According to PBEsol, Na2AgAuS2 in C2/c has a unit-cell volume of 539.3 Å³, a number of formula units Z of 4 and a volume per atom of 22.47 Å³.
At the MACE-MPA-0 (machine-learned potential) level, HfFeAl5 in P4/mmm shows a cell volume V of 110.7 Å³ and a number of formula units Z of 1.
At the r²SCAN level, U4Tc7Si6 in Im-3m shows a conventional cell volume (34 atoms) of 551.1 Å³ and a volume per atom of 16.21 Å³.
At the vdW-DF3-opt1 level, TiTe3 (titanium tritelluride) in P2_1/m shows a cell volume V (8 atoms) of 212.8 Å³ and a volume per atom of 26.60 Å³.
According to BEEF-vdW, MgVSi2O6 in C2/c has a cell volume of 457.2 Å³ and a number of formula units Z of 4.
According to PBE, MgP2O6 (magnesium metaphosphate) in I-42m has a cell volume (Z = 4) of 728.6 Å³ and a volume per atom of 20.24 Å³.
According to r2SCAN+rVV10, ThBr2F2 in Cmcm has a conventional cell volume (Z = 4) of 423.0 Å³.
According to r²SCAN, RhPdSn in Pnma has a unit cell volume (12 atoms) of 194.6 Å³.
According to SevenNet-0 (machine-learned potential), RbK2V3Cl18 in Imm2 has a unit cell volume (Z = 2) of 1498 Å³.
According to PBEsol, TiTaCo2Al4 in P4mm has a unit cell volume of 114.2 Å³ and a number of atoms in the cell of 8.
According to r²SCAN, Na5GaO4 in Pbca has a cell volume (Z = 8) of 1083 Å³.
At the PET-OMAD-S (machine-learned potential) level, Ti3WAl4 in C2/m shows a unit cell volume (Z = 2) of 246.9 Å³.
According to HSE06, Ti5NbNi6 in Immm has a unit-cell volume (Z = 2) of 320.2 Å³ and a volume per atom of 13.34 Å³.
According to PBEsol, NiCu2Al in R3m has a unit-cell volume (hexagonal axes, Z = 3) of 142.3 Å³ and a volume per atom of 11.86 Å³.
At the LDA level, ordered In0.5Al1.5NAs in P3m1 shows a unit cell volume of 136.7 Å³, a number of atoms in the cell of 8 and a volume per atom of 17.09 Å³.
At the r²SCAN level, TiMoInC in P-6m2 shows a unit cell volume of 117.2 Å³ and a number of atoms in the cell of 8.
According to r2SCAN+D3(BJ)-ATM, ordered Hf0.5Ti0.5Ge0.5Si1.5 in C2 has a unit cell volume of 183.5 Å³, a number of atoms in the cell of 12 and a volume per atom of 15.29 Å³.
According to r2SCAN+U, K2Ba2Ni3TeO12 in P-3m1 has a cell volume V of 278.4 Å³ and a number of formula units Z of 1.
According to r²SCAN, La3ScMg4 in P4/mmm has a volume of the conventional unit cell of 235.0 Å³ and a number of atoms in the cell of 8.
According to r2SCAN+U, Na3Ni2OsO6 in C2/m has a cell volume (24 atoms) of 254.4 Å³.
At the PBEsol level, Tl7Fe2O2Cl8 in I4/mmm shows a conventional cell volume (Z = 2) of 907.1 Å³ and a volume per atom of 23.87 Å³.
According to PBE, BiAl3O6 in Cm has a volume of the unit cell (20 atoms) of 241.6 Å³ and a volume per atom of 12.08 Å³.
At the HSE06 level, CaZnV2O7 in C2 shows a unit-cell volume (22 atoms) of 292.3 Å³.
According to r²SCAN, Au2GaAl3 in Pn-3m has a unit cell volume of 218.4 Å³, a number of formula units Z of 2 and a volume per atom of 18.20 Å³.